Computed values

Formula; Symmetry; System; Theory; Remark; Result
zincblende GaAs; -; Pt hopping between interstitial positions, neutral charge state; RPA+ on r2SCAN's orbitals; -; E_mig for diffusion in three dimensions 0.54 eV
β-Si₃N₄; -; C hopping between interstitial positions, 2- charge state; RPA+ on r2SCAN's orbitals; this method missed its lab check; migration barrier along [0 0 1] 1.67 eV
zincblende BN; F4̄3m, #216; Au hopping between interstitial positions, 1+ charge state; HSE; -; barrier to long-range migration in three dimensions 3.61 eV
bixbyite In₂O₃; Ia3̄, #206; N hopping between interstitial positions, 3+ charge state; r²SCAN; -; barrier to long-range migration in three dimensions 0.92 eV
Cu₄SnP₁₀; R3m, #160; migration of the Cu vacancy, ion charge: 1, path: the easiest; r2SCAN on a learned potential's paths; -; E_mig 1.16 eV
garnet Y₃Al₅O₁₂; -; C hopping between interstitial positions, 4+ charge state; RPA+ on HSE06's orbitals; this method missed its lab check; E_mig for diffusion in three dimensions 2.20 eV
Pd₂B; Pnnm, #58; Pd hopping between interstitial positions, path: the easiest; r2SCAN on a learned potential's paths; -; E_mig 0.19 eV
anatase TiO₂; -; Ag hopping between interstitial positions, 1+ charge state; r²SCAN; this method missed its lab check; E_mig for diffusion in three dimensions 0.83 eV